{"formula": "triclinic Ni2RhS4 (nickel rhodium sulfide)", "sg": "P-1", "xc": "r²SCAN", "unit cell volume [Å³]": 107.1, "number of atoms in the cell": 7, "volume per atom [Å³]": 15.30}
{"formula": "tetragonal ZrRuN (zirconium ruthenium nitride)", "sg": "P4/nmm", "xc": "r2SCAN-L", "unit-cell volume (Z = 2) [Å³]": 77.80, "volume per atom [Å³]": 12.97}
{"formula": "MgGa2S4", "sg": "C2/c", "xc": "r2SCAN+rVV10", "volume of the unit cell [Å³]": 1736, "number of formula units Z": 12, "volume per atom [Å³]": 20.67}
{"formula": "hexagonal intermetallic CeFe2Zn3", "sg": "P6/mmm", "xc": "PET-OMat-S (machine-learned potential)", "unit cell volume [Å³]": 96.86, "number of atoms in the cell": 6}
{"formula": "SiO2", "sg": "P1", "xc": "rigid-ion Morse (force field)", "unit-cell volume (12 atoms) [Å³]": 214.2}
{"formula": "Ir7Cd", "sg": "Fm-3m", "xc": "r²SCAN", "cell volume (Z = 4) [Å³]": 469.3}
{"formula": "K2NaCo(CN)6", "sg": "P21/c", "xc": "r²SCAN", "volume of the unit cell (Z = 2) [Å³]": 537.6}
{"formula": "tetragonal intermetallic La2CoAg", "sg": "P4/mmm", "xc": "PBEsol", "unit cell volume [Å³]": 91.85, "number of atoms in the cell": 4}
{"formula": "hexagonal niobium phosphide", "sg": "P-6m2", "xc": "PBEsol", "cell volume [Å³]": 31.13, "number of atoms in the cell": 2, "volume per atom [Å³]": 15.56}
{"formula": "orthorhombic intermetallic SrMgIn3", "sg": "F222", "xc": "BLYP", "volume of the conventional unit cell [Å³]": 617.0, "number of formula units Z": 4}
{"formula": "tetragonal intermetallic IrNi", "sg": "I41/amd", "xc": "PET-OMat-S (machine-learned potential)", "cell volume V (8 atoms) [Å³]": 101.3, "volume per atom [Å³]": 12.67}
{"formula": "triclinic C22H30MnN12O8", "sg": "P-1", "xc": "r2SCAN+rVV10", "cell volume [Å³]": 657.0, "number of atoms in the cell": 73}